compound, space group, experimental value, method, polycrystalline shear wave velocity [km/s], θD from the mean sound velocity [K]
SrBiSe3, No. 12, -, DFT (PBEsol), 1.474, 155.7
Rb3K2CuAsP, No. 160, -, HISS, 1.660, 173.8
Bi2SO6, C2/c, -, DFT (PBEsol), 2.281, 324.4
Ba3WO6, C2/m, -, DFT (PBEsol), 1.850, 244.3
HfZr2Ti3Al6, C2/m, -, PET-OMat-S (machine-learned potential), 3.350, 425.5
YSc3P4, No. 221, -, PET-OMAD-S (machine-learned potential), 3.854, 476.4
SrCaSnO4, No. 26, -, DFT (PBEsol), 3.331, 461.3
potassium tantalate, No. 148, "KTaO3 (cubic perovskite, Pm-3m): Debye temperature = 594 K (from elastic constants, low-temperature limit)", DFT (PBEsol), 2.439, 328.2
Hf4Ta3NbN4, I4mm, -, MACE-MPA-0 (machine-learned potential), 2.811, 389.3
Co4Ni2Al5In, No. 139, -, PET-OMat-S (machine-learned potential), 3.140, 452.1
Pd6Ag3AuSn2, No. 8, -, MACE-MPA-0 (machine-learned potential), 1.786, 232.8
Ag2HgBr2I2, No. 1, -, DFT (PBEsol), 0.928, 96.39
Sr2Ca6Si3Ge, Pm, -, PET-OMat-S+D3(BJ) (machine-learned potential), 2.863, 311.7
Cd2SnGeAs4, Aem2, -, PET-OMat-S (machine-learned potential), 2.041, 222.8